At the r²SCAN level, Ce2Ti2O5Se2 (I4/mmm, no. 139) shows an on-site magnetic moment m_Ce of 0.81 μ_B and an on-site magnetic moment m_Ti of 0.04 μ_B. According to r²SCAN, Ni3Pt4 (R3, no. 146) has an on-site magnetic moment m_Ni of 1.01 μ_B. According to r²SCAN, Ti2CrRu (P4/mmm) has an on-site magnetic moment m_Ti of -0.30 μ_B, an on-site magnetic moment m_Cr of 2.17 μ_B and an on-site magnetic moment m_Ru of 0.15 μ_B. According to r2SCAN+U+rVV10, TlSrTiCl6 (Cc, no. 9) has an on-site magnetic moment m_Ti of 0.83 μ_B.